{"formula": "orthorhombic GdScO3", "case": "U: 5, valence: 3", "xc": "r2SCAN+U, with Gd³⁺ and U = 5 eV", "r2SCAN+U energy of the highest occupied 4f state [eV]": -4.9, "lowest-lying empty 4f level position calculated with r2SCAN + Hubbard U [eV]": 7.1}